DFT results

DFT-r2SCAN gives orthorhombic MgPd2Sn2 (space group #59) a net moment of 0.00 μB/formula unit.

DFT-r2SCAN gives Ca2Ni7 (space group R-3m) a net moment of 2.98 μB/formula unit.

r2SCAN+rVV10 gives tetragonal NiPtS2 (space group #84) a net moment of 0.00 μB/formula unit.

r2SCAN+rVV10 gives trigonal Er2AsCl2 (space group #164) (remark: 4f moments left out) a net moment of 0.00 μB/formula unit.

BEEF-vdW predicts that monoclinic MgFeF4 (space group #15) (remark: other calculations of this phase find no net moment) has a net moment of 4.00 μB/formula unit.

DFT-r2SCAN gives orthorhombic CuCd2GaTe4 (space group #31) a net moment of 0.00 μB/formula unit.

r2SCAN+D4 predicts that tsumgallite (GaO(OH)) has a net moment of 0.00 μB/formula unit.

DFT-HSE06 predicts that tetragonal TaCo2Ni (space group #119) has a net moment of 2.34 μB/formula unit.

DFT-PBEsol predicts that tetragonal MnSn2 (space group #140) (remark: other calculations of this phase find no net moment) has a net moment of 1.98 μB/formula unit.

DFT-HSE06 gives SrFeAlSe4 (space group P4/nbm) (remark: another spin order may be lower) a net moment of 5.00 μB/formula unit.

DFT-r2SCAN gives hexagonal MnFeHfN3 (space group #186) a net moment of 0.00 μB/formula unit.

DFT-r2SCAN predicts that monoclinic Ba3Mo2As4 (space group #15) has a net moment of 0.00 μB/formula unit.

DFT-PBE gives cubic Pt2ZrIn (space group #225) a net moment of 0.00 μB/formula unit.

DFT-PBEsol predicts that La4TiPS2 (space group P2/m) (remark: another spin order may be lower) has a net moment of 2.72 μB/formula unit.

DFT-r2SCAN gives trigonal Pr2O3 (space group #164) (remark: other calculations of this phase find no net moment) a net moment of 4.0 μB/formula unit.

PBEsol+SOC predicts that rhombohedral SrVO2 (space group #166) (remark: not the ground state) has a net moment of 2.80 μB/formula unit.

rev-vdW-DF2 predicts that rhombohedral Ni2Cu3 (space group #166) has a net moment of 0.28 μB/formula unit.

DFT-r2SCAN gives orthorhombic Ba6MgZn2 (space group #71) a net moment of 0.53 μB/formula unit.

r2SCAN+rVV10 predicts that RaF2 (space group Fm-3m) has a net moment of 0.00 μB/formula unit.

DFT-HSE06 predicts that hexagonal YInO3 (space group #185) has a net moment of 0.00 μB/formula unit.

DFT-r2SCAN predicts that monoclinic BaAlH5 (space group #4) has a net moment of 0.00 μB/formula unit.

DFT-PBEsol gives orthorhombic FeMnPdNi (space group #47) (remark: another spin order may be lower) a net moment of 7.62 μB/formula unit.

vdW-DF-C09 gives rhombohedral TiBiFe2O6 (space group #146) a net moment of 0.16 μB/formula unit.

DFT-r2SCAN predicts that Li2GaVO4 (space group I-4) (remark: another spin order may be lower) has a net moment of 2.0 μB/formula unit.